With HSE06, we obtain for the Si–O complex (Si_Hf–O_i) in hafnium(IV) oxide (space group No. 29) (remark: some electrons of Si_Hf–O_i(-4) may be the host's own) a net spin moment (charge -4) of 0 μB.

Calculations on W on In's site next to a vacancy of In in bixbyite In2O3 (space group Ia-3) with HSE06 yield a net spin moment (charge 0) of 0 μB.

Calculations on Si on C's site in 4H-SiC (space group P63mc) with HSE06 yield a net spin moment (charge +1) of 1 μB and a net spin moment (charge 0) of 0 μB.

Calculations on an O monovacancy (V_O) in monoclinic gallium sesquioxide with HSE06 yield a net spin moment (charge +2) of 0 μB and a net spin moment (charge 0) of 0 μB.

With HSE06, we obtain for the Sn–vacancy complex (Sn_Zn–V_Zn) in wurtzite zinc monoxide a net spin moment (charge +2) of 2 μB, a net spin moment (charge +1) of 1 μB and a net spin moment (charge 0) of 0 μB.